{"compound": "Al0.4375Ga0.5625N/AlN heterostructure on AlN(10−10)", "method": "HSE06 with spin–orbit coupling", "conduction band lineup (second layer measured from the first layer) [eV]": 0.779, "computed band gap Eg of the first layer [eV]": 4.33, "computed band gap Eg of the second layer [eV]": 5.64}
{"compound": "LaGaO3/NaSbO3 heterostructure on LaAl0.5Ga0.5O3(001)", "method": "a dielectric-dependent hybrid with spin–orbit coupling", "remark": "this method failed a lab check: barrier for electrons", "conduction band lineup (second layer measured from the first layer) [eV]": -3.01}
{"compound": "ZnSe0.0625Te0.9375/Hg0.125Zn0.875S0.1875Te0.8125 heterostructure on Cd0.3125Mg0.6875Se(001)", "method": "HSE06 with spin–orbit coupling", "conduction band lineup (second layer measured from the first layer) [eV]": -0.490, "valence band lineup (first layer measured from the second layer) [eV]": 0.074, "computed band gap Eg of the first layer [eV]": 1.938, "computed band gap Eg of the second layer [eV]": 1.522}
{"compound": "In0.5625Al0.4375As0.875Sb0.125/GaAs0.3125Sb0.6875 heterostructure on In0.75Ga0.25As(110)", "method": "HSE06 with spin–orbit coupling", "conduction band lineup (second layer measured from the first layer) [eV]": 0.165, "valence band lineup (first layer measured from the second layer) [eV]": -0.579, "computed band gap Eg of the first layer [eV]": 0.987, "computed band gap Eg of the second layer [eV]": 0.573}
{"compound": "Sr0.5Pb0.5Hf0.5Ge0.5O3/NaTa0.75Nb0.25O3 on SrTiO3(001)", "method": "a dielectric-dependent hybrid with spin–orbit coupling", "remark": "this method failed a lab check: barrier for electrons", "conduction band lineup (second layer measured from the first layer) [eV]": -1.149}
{"compound": "BaZr0.75Ti0.25O3/Ba0.5Ca0.5Zr0.5Sn0.5O3 heterostructure on BaZr0.75Ti0.25O3(001)", "method": "a dielectric-dependent hybrid with spin–orbit coupling", "remark": "this method failed a lab check: barrier for electrons", "conduction band lineup (second layer measured from the first layer) [eV]": 1.390}
{"compound": "β-Al0.25Ga1.75O3/β-Al1.5In0.5O3 on β-Al0.75Ga1.25O3(001)", "method": "a dielectric-dependent hybrid with spin–orbit coupling", "conduction band lineup (second layer measured from the first layer) [eV]": 0.526, "computed band gap Eg of the first layer [eV]": 5.41, "computed band gap Eg of the second layer [eV]": 6.15}
{"compound": "AlAs0.0625P0.9375/GaAs on GaAs(110)", "method": "HSE06 with spin–orbit coupling", "conduction band lineup (second layer measured from the first layer) [eV]": 0.171, "valence band lineup (first layer measured from the second layer) [eV]": -0.884, "computed band gap Eg of the first layer [eV]": 2.017, "computed band gap Eg of the second layer [eV]": 1.304}